When orthorhombic FeMnF8 (space group Imm2, #44) (element: Li) is calculated with r2SCAN+U, the mean binding energy of lithium atoms occupying interstitial voids is 6.72 eV atom⁻¹, the average Li insertion potential vs. Li metal is 6.72 V, the relative volume change on filling with lithium is 7.8 %, the moles of Li atoms taken up per mole of host formula units is 1 and the energy of the Li-filled structure relative to competing phases is 50 meV/atom. When triclinic CrMn2O6 (space group P-1, #2) (element: Li) is calculated with r2SCAN+U, the mean binding energy of lithium atoms occupying interstitial voids is 3.65 eV atom⁻¹, the average Li insertion potential vs. Li metal is 3.65 V, the relative volume change on filling with lithium is 4.8 %, the energy of the Li-filled structure relative to competing phases is 42 meV/atom and the average voltage V_ave on Li uptake is 3.65 V. We ran r2SCAN+U on tetragonal vanadyl arsenate (space group P4/n, #85) (element: Li) and found that its mean binding energy of lithium atoms occupying interstitial voids is 3.60 eV atom⁻¹, its average Li insertion potential vs. Li metal is 3.60 V, its relative volume change on filling with lithium is 10.0 %, its moles of Li atoms taken up per mole of host formula units is 1 and its energy of the Li-filled structure relative to competing phases is 17 meV/atom.